Calculated properties

At the GGA-PBE level, tetragonal MnHg3 [P4/mmm] shows a conventional cell volume of 85.62 Å³ and a number of formula units Z of 1.
At the LDA level, orthorhombic InB3N2As2 [Pmm2] shows a conventional cell volume of 111.0 Å³, a number of atoms in the cell of 8 and a volume per atom of 13.87 Å³.
At the GGA-PBEsol level, Mg3PdAu8 [P-4m2] shows a conventional cell volume of 222.8 Å³ and a number of formula units Z of 1.
According to GGA-PBEsol, monoclinic CsUO3Br [P2_1/m] has a conventional cell volume (12 atoms) of 283.2 Å³.
At the PET-MAD-S 1.6 (machine-learned potential) level, cubic Sr3CdF8 [Pm-3m] shows a conventional cell volume of 184.3 Å³ and a number of atoms in the cell of 12.
At the SevenNet-l3i5+D3(BJ) (machine-learned potential) level, rhombohedral HgIn4As4Te [R3m] shows a conventional cell volume (hexagonal axes) of 892.6 Å³ and a number of formula units Z of 3.
According to r²SCAN, tetragonal Zn2OSe [I-42d] has a conventional cell volume (16 atoms) of 262.6 Å³ and a volume per atom of 16.41 Å³.
At the LDA level, InGa3Al2P6 [P3m1] shows a conventional cell volume of 247.6 Å³ and a number of atoms in the cell of 12.
At the r²SCAN level, tetragonal InIrO4 [I4_1md] shows a conventional cell volume (Z = 4) of 282.7 Å³.
At the LDA level, KB3O5 [P21/c] shows a conventional cell volume of 1242 Å³ and a number of formula units Z of 12.
According to r²SCAN, triclinic Li3IrO4 [P-1] has a conventional cell volume (Z = 2) of 144.0 Å³.
According to PET-OMat-S (machine-learned potential), MoWIr2O8 [P-1] has a conventional cell volume (12 atoms) of 138.2 Å³.
At the PET-OMat-S (machine-learned potential) level, cubic ScRhNiZn [F-43m] shows a conventional cell volume (Z = 4) of 232.1 Å³.
At the r²SCAN level, tetragonal PbTiS3 [P4mm] shows a conventional cell volume (5 atoms) of 122.6 Å³.
At the GGA-PBEsol level, Pt3Cd [Cmmm] shows a conventional cell volume of 125.5 Å³ and a number of atoms in the cell of 8.
According to r²SCAN, PtZnAgSb [F-43m] has a conventional cell volume of 286.5 Å³ and a number of atoms in the cell of 16.
At the PET-OMat-S (machine-learned potential) level, Na2ClI [R-3m] shows a conventional cell volume (hexagonal axes, 12 atoms) of 345.9 Å³.
According to r2SCAN+U+rVV10, Cu3VO4 [I-42m] has a conventional cell volume (Z = 2) of 181.6 Å³ and a volume per atom of 11.35 Å³.
According to r²SCAN, monoclinic YNi2B2 [C2/c] has a conventional cell volume (20 atoms) of 240.4 Å³.
According to HISS, Hf2NbSn [Cmcm] has a conventional cell volume of 327.0 Å³ and a number of formula units Z of 4.
According to r2SCAN+rVV10, orthorhombic Nb3Ru6AlNi2 [Immm] has a conventional cell volume (24 atoms) of 336.6 Å³ and a volume per atom of 14.02 Å³.
At the GGA-PBEsol level, NiAl [C2/m] shows a conventional cell volume (Z = 6) of 146.4 Å³.
According to PET-OMat-S (machine-learned potential), tetragonal Gd2MoO6 [I-42m] has a conventional cell volume (Z = 2) of 270.8 Å³.
According to r²SCAN, monoclinic BaPdZnGa [Cm] has a conventional cell volume of 196.9 Å³, a number of formula units Z of 2 and a volume per atom of 24.61 Å³.